First-principles data

We ran PET-OMAD-S+D3(BJ) (machine-learned potential) on MoSSe (space group P-3m1) and found that its unit cell volume is 104.8 Å³ and its number of atoms in the cell is 6.
We ran DFT (PBE) on PbSnSSe (space group Pmm2) and found that its unit-cell volume (4 atoms) is 112.7 Å³.
When Cs2PoBr6 (space group Fm-3m) is calculated with r2SCAN+rVV10, the unit cell volume (36 atoms) is 1314 Å³.
We ran GFN1-xTB (tight binding) on zinc-blende BP (space group F-43m) and found that its conventional cell volume (Z = 4) is 95.75 Å³.
When GaB5N5P (space group P3m1) is calculated with rev-vdW-DF2, the volume of the conventional unit cell is 111.6 Å³ and the number of formula units Z is 1.
When Cu2RhCo3Mo2 (space group C222) is calculated with DFT (PBEsol) (remark: doubtful: it relaxed to a cell whose proportions differ from the given one's by over 8%), the cell volume V (Z = 2) is 192.3 Å³.
When BeSr2Sb2 (space group Ibam) is calculated with r2SCAN+rVV10, the unit-cell volume is 594.4 Å³, the number of atoms in the cell is 20 and the volume per atom is 29.72 Å³.
We ran r2SCAN meta-GGA on Tl2WO4 (space group P-3m1) and found that its cell volume is 280.0 Å³, its number of atoms in the cell is 14 and its volume per atom is 20.00 Å³.
We ran PET-OMat-S (machine-learned potential) on ScZn3S4 (space group Cmmm) and found that its conventional cell volume (Z = 2) is 280.7 Å³.
We ran DFT (PBEsol) on Sr2NaN (space group P-3m1) and found that its volume of the conventional unit cell is 123.1 Å³ and its number of formula units Z is 1.
When Co2In2SnBi (space group Cm) is calculated with DFT (PBEsol), the unit cell volume is 238.3 Å³, the number of formula units Z is 2 and the volume per atom is 19.86 Å³.
We ran r2SCAN+rVV10 on SnSr3Cl8 (space group I4/mmm) and found that its unit-cell volume is 664.8 Å³ and its number of formula units Z is 2.
We ran DFT (PBE) on GaAs (space group P63/mmc) and found that its conventional cell volume (Z = 2) is 81.56 Å³.
We ran BEEF-vdW on ReTiSi (space group P-62m) and found that its unit-cell volume (Z = 3) is 130.0 Å³.
We ran PET-MAD-S 1.6 (machine-learned potential) on HgMg3S3Se (space group Cm) and found that its volume of the unit cell (16 atoms) is 390.6 Å³.
When ScBSe3 (space group I-4m2) is calculated with DFT (PBE), the volume of the unit cell is 206.4 Å³ and the number of formula units Z is 2.